DFT results

LiAu3Sn4 (space group P6_3mc), 119Sn Mössbauer spectrum by r2SCAN → average isomer shift relative to CaSnO3 or SnO2 2.29 mm/s
Cs2HgSn3S8 (space group P2_12_12_1), 119Sn Mössbauer spectrum by r²SCAN+rVV10 → average isomer shift relative to CaSnO3 or SnO2 1.35 mm/s
Ca2Pd4GaSn3 (space group P-4m2), 119Sn Mössbauer spectrum by r2SCAN → average isomer shift relative to CaSnO3 or SnO2 1.78 mm/s
LuZnSn2 (space group P4/nmm), 119Sn Mössbauer spectrum by r2SCAN → average isomer shift relative to CaSnO3 or SnO2 2.11 mm/s
Sn15Os3O14 (space group Cm), 119Sn Mössbauer spectrum by r2SCAN → average isomer shift relative to CaSnO3 or SnO2 1.75 mm/s
CdSn2O2BrCl (space group Cm), 119Sn Mössbauer spectrum by r²SCAN+rVV10 → average isomer shift relative to CaSnO3 or SnO2 3.31 mm/s
Sn4SeS5 (space group C2/m), 119Sn Mössbauer spectrum by r²SCAN+rVV10 → average isomer shift relative to CaSnO3 or SnO2 2.44 mm/s
BaCuSn4 (space group Cmcm), 119Sn Mössbauer spectrum by r2SCAN → average isomer shift relative to CaSnO3 or SnO2 2.51 mm/s
Zn2Sn3O8 (space group C2/m), 119Sn Mössbauer spectrum by r2SCAN → average isomer shift relative to CaSnO3 or SnO2 0.24 mm/s
Ba3Al2Sn4 (space group C2/m), 119Sn Mössbauer spectrum by r2SCAN → average isomer shift relative to CaSnO3 or SnO2 1.99 mm/s
BaRhPdSn2 (space group P4/nmm), 119Sn Mössbauer spectrum by r2SCAN → average isomer shift relative to CaSnO3 or SnO2 1.90 mm/s
Rb6Sn5I6F10 (space group C2/m), 119Sn Mössbauer spectrum by r²SCAN+rVV10 → average isomer shift relative to CaSnO3 or SnO2 3.42 mm/s
LaPdCuSn2 (space group P2_1/m), 119Sn Mössbauer spectrum by r2SCAN → average isomer shift relative to CaSnO3 or SnO2 1.76 mm/s
Mg5InSn4 (space group P4/mmm), 119Sn Mössbauer spectrum by r2SCAN → average isomer shift relative to CaSnO3 or SnO2 2.57 mm/s
Ba2Ga5Sn3 (space group C2/c), 119Sn Mössbauer spectrum by r2SCAN → average isomer shift relative to CaSnO3 or SnO2 2.10 mm/s